I6 In2 Zr1 (space group R-3) was studied in r2SCAN+rVV10, where its electron density-of-states effective mass equals 4.0 mₑ, its conduction-band effective DOS at room temperature equals 2e+20 cm⁻³, its energy separation to the next conduction band equals 0.00 eV, its hole effective mass mh* equals 0.87 mₑ, its valence band DOS mass equals 4.7 mₑ and its effective DOS Nv (T = 300 K) equals 2.5e+20 cm⁻³.

Within r2SCAN+rVV10, C8H16CdCl4N6 (space group P-1) is found to have an electron density-of-states effective mass of 11 mₑ, a conduction-band effective DOS at room temperature of 9.8e+20 cm⁻³, an energy separation to the next conduction band of 0.22 eV, a hole effective mass mh* of 21 mₑ, a valence band DOS mass of 16 mₑ and an effective DOS Nv (T = 300 K) of 1.6e+21 cm⁻³.

TlBa2PrCu2O7 (space group P4/mmm) was studied in r2SCAN meta-GGA, where its electron density-of-states effective mass equals 2.4 mₑ, its conduction-band effective DOS at room temperature equals 9.4e+19 cm⁻³, its ΔE to next CB (same spin) equals 0.00 eV, its hole effective mass mh* equals 0.56 mₑ, its valence band DOS mass equals 3.0 mₑ and its effective DOS Nv (T = 300 K) equals 1.3e+20 cm⁻³.

Within r2SCAN meta-GGA, Mg1 O6 V2 (space group P21) is found to have an electron density-of-states effective mass of 3.3 mₑ, a conduction-band effective DOS at room temperature of 1.5e+20 cm⁻³, an energy separation to the next conduction band of 0.22 eV, a hole effective mass mh* of 2.3 mₑ, a valence band DOS mass of 4.1 mₑ and an effective DOS Nv (T = 300 K) of 2.1e+20 cm⁻³.

Within r2SCAN+rVV10, Br5 La1 Pr1 (space group P21/m) is found to have an electron density-of-states effective mass of 2.9 mₑ, a conduction-band effective DOS at room temperature of 1.2e+20 cm⁻³, a ΔE to next CB (same spin) of 0.01 eV, a hole effective mass mh* of 12 mₑ, a valence band DOS mass of 9.6 mₑ and an effective DOS Nv (T = 300 K) of 7.5e+20 cm⁻³.

Ba2 Co1 O4 (space group Pnma) was studied in r2SCAN+U, where its electron density-of-states effective mass equals 16 mₑ, its conduction-band effective DOS at room temperature equals 1.6e+21 cm⁻³, its ΔE to next CB (same spin) equals 0.00 eV, its hole effective mass mh* equals 15 mₑ, its valence band DOS mass equals 8.6 mₑ and its effective DOS Nv (T = 300 K) equals 6.3e+20 cm⁻³.

Within r2SCAN+rVV10, In4Br7 (space group C2/c) is found to have an electron density-of-states effective mass of 0.81 mₑ, a conduction-band effective DOS at room temperature of 1.8e+19 cm⁻³, an energy separation to the next conduction band of 0.00 eV, a hole effective mass mh* of 3.9 mₑ, a valence band DOS mass of 6.1 mₑ and an effective DOS Nv (T = 300 K) of 3.8e+20 cm⁻³.

Within r2SCAN+rVV10, Ag1 Np1 Rb1 S3 (space group Cmcm) is found to have an electron density-of-states effective mass of 7.0 mₑ, a conduction-band effective DOS at room temperature of 4.7e+20 cm⁻³, a ΔE to next CB (same spin) of 0.00 eV, an E_CBM(opposite spin) − E_CBM of 0.81 eV, a hole effective mass mh* of 2.9 mₑ and a valence band DOS mass of 5.0 mₑ.

Li5 P3 Si1 (space group Cc) was studied in r2SCAN meta-GGA, where its electron density-of-states effective mass equals 3.8 mₑ, its conduction-band effective DOS at room temperature equals 1.9e+20 cm⁻³, its energy separation to the next conduction band equals 0.36 eV, its hole effective mass mh* equals 1.7 mₑ, its valence band DOS mass equals 3.7 mₑ and its effective DOS Nv (T = 300 K) equals 1.8e+20 cm⁻³.

Within r2SCAN+rVV10, Ga2 Sr1 Te4 (space group I422) is found to have an electron density-of-states effective mass of 0.22 mₑ, a conduction-band effective DOS at room temperature of 2.5e+18 cm⁻³, an energy separation to the next conduction band of 2.36 eV, a hole effective mass mh* of 0.40 mₑ, a valence band DOS mass of 0.66 mₑ and an effective DOS Nv (T = 300 K) of 1.3e+19 cm⁻³.

Within r2SCAN meta-GGA, Cd1 F9 K3 Zn2 (space group P-3m1) is found to have an electron density-of-states effective mass of 0.48 mₑ, a conduction-band effective DOS at room temperature of 8.2e+18 cm⁻³, an energy separation to the next conduction band of 3.02 eV, a hole effective mass mh* of 1.2 mₑ, a valence band DOS mass of 7.9 mₑ and an effective DOS Nv (T = 300 K) of 5.6e+20 cm⁻³.

H2 S1 Th1 (space group Pmmn) was studied in r2SCAN meta-GGA, where its electron density-of-states effective mass equals 1.0 mₑ, its conduction-band effective DOS at room temperature equals 2.7e+19 cm⁻³, its energy separation to the next conduction band equals 0.20 eV, its hole effective mass mh* equals 0.64 mₑ, its valence band DOS mass equals 1.2 mₑ and its effective DOS Nv (T = 300 K) equals 3.5e+19 cm⁻³.

Within r2SCAN meta-GGA, Cu6MnTaS8 (space group P-4m2) is found to have an electron density-of-states effective mass of 12 mₑ, a conduction-band effective DOS at room temperature of 1e+21 cm⁻³, a ΔE to next CB (same spin) of 0.00 eV, a hole effective mass mh* of 1.6 mₑ, a valence band DOS mass of 4.1 mₑ and an effective DOS Nv (T = 300 K) of 2.1e+20 cm⁻³.

Within r2SCAN+U, Sr3NiRu2O9 (space group P-3m1) is found to have an electron density-of-states effective mass of 11 mₑ, a conduction-band effective DOS at room temperature of 9e+20 cm⁻³, a ΔE to next CB (same spin) of 0.01 eV, a hole effective mass mh* of 3.8 mₑ, a valence band DOS mass of 14 mₑ and an effective DOS Nv (T = 300 K) of 1.3e+21 cm⁻³.

Within r2SCAN+rVV10, Ag1 Br3 Cs1 H1 (space group C2/m) is found to have an electron density-of-states effective mass of 0.56 mₑ, a conduction-band effective DOS at room temperature of 1e+19 cm⁻³, an energy separation to the next conduction band of 1.13 eV, a hole effective mass mh* of 1.6 mₑ, a valence band DOS mass of 2.5 mₑ and an effective DOS Nv (T = 300 K) of 1e+20 cm⁻³.

Rb2PmYSe4 (space group P2/m) was studied in r2SCAN+rVV10, where its electron density-of-states effective mass equals 1.2 mₑ, its conduction-band effective DOS at room temperature equals 3.4e+19 cm⁻³, its energy separation to the next conduction band equals 0.01 eV, its hole effective mass mh* equals 0.74 mₑ, its valence band DOS mass equals 1.4 mₑ and its effective DOS Nv (T = 300 K) equals 4.3e+19 cm⁻³.

CsRbCu2F8 (space group I-4) was studied in r2SCAN meta-GGA, where its electron density-of-states effective mass equals 3.5 mₑ, its conduction-band effective DOS at room temperature equals 1.6e+20 cm⁻³, its energy separation to the next conduction band equals 0.01 eV, its hole effective mass mh* equals 35 mₑ, its valence band DOS mass equals 37 mₑ and its effective DOS Nv (T = 300 K) equals 5.6e+21 cm⁻³.

Within r2SCAN meta-GGA, Sr2ZnPoO6 (space group C2/m) is found to have an electron density-of-states effective mass of 0.48 mₑ, a conduction-band effective DOS at room temperature of 8.4e+18 cm⁻³, an energy separation to the next conduction band of 5.00 eV, a hole effective mass mh* of 0.97 mₑ, a valence band DOS mass of 2.3 mₑ and an effective DOS Nv (T = 300 K) of 8.7e+19 cm⁻³.

Within r2SCAN meta-GGA, Ir1 Mn1 Si1 Ti1 (space group F-43m) is found to have an electron density-of-states effective mass of 1.0 mₑ, a conduction-band effective DOS at room temperature of 2.6e+19 cm⁻³, an energy separation to the next conduction band of 0.55 eV, a hole effective mass mh* of 0.52 mₑ, a valence band DOS mass of 1.0 mₑ and an effective DOS Nv (T = 300 K) of 2.6e+19 cm⁻³.

Within r2SCAN+rVV10, Am2 Cl8 Cs5 I1 S4 (space group Immm) is found to have an electron density-of-states effective mass of 11 mₑ, a conduction-band effective DOS at room temperature of 8.7e+20 cm⁻³, a ΔE to next CB (same spin) of 0.04 eV, a hole effective mass mh* of 27 mₑ, a valence band DOS mass of 15 mₑ and an effective DOS Nv (T = 300 K) of 1.4e+21 cm⁻³.

Pu2 Rb3 S6 Sc1 (space group C2/m) was studied in r2SCAN+rVV10, where its electron density-of-states effective mass equals 14 mₑ, its conduction-band effective DOS at room temperature equals 1.3e+21 cm⁻³, its ΔE to next CB (same spin) equals 0.00 eV, its valence band DOS mass equals 23 mₑ, its effective DOS Nv (T = 300 K) equals 2.8e+21 cm⁻³ and its energy offset ΔE to the next same-spin valence band equals 0.00 eV.

Ca1 La1 O6 V2 (space group Pm) was studied in r2SCAN+U, where its electron density-of-states effective mass equals 2.8 mₑ, its conduction-band effective DOS at room temperature equals 1.2e+20 cm⁻³, its ΔE to next CB (same spin) equals 0.10 eV, its hole effective mass mh* equals 3.1 mₑ, its valence band DOS mass equals 4.7 mₑ and its effective DOS Nv (T = 300 K) equals 2.5e+20 cm⁻³.

Within r2SCAN meta-GGA, F7 La1 Sr2 (space group R3m) is found to have an electron density-of-states effective mass of 24 mₑ, a conduction-band effective DOS at room temperature of 2.9e+21 cm⁻³, an energy separation to the next conduction band of 0.00 eV, a valence band DOS mass of 30 mₑ, an effective DOS Nv (T = 300 K) of 4.2e+21 cm⁻³ and an energy separation between the two highest valence bands of 0.24 eV.

Li1 Na2 Sb1 (space group P63/mmc) was studied in r2SCAN+rVV10, where its electron density-of-states effective mass equals 0.20 mₑ, its conduction-band effective DOS at room temperature equals 2.2e+18 cm⁻³, its energy separation to the next conduction band equals 1.89 eV, its hole effective mass mh* equals 0.94 mₑ, its valence band DOS mass equals 2.7 mₑ and its effective DOS Nv (T = 300 K) equals 1.1e+20 cm⁻³.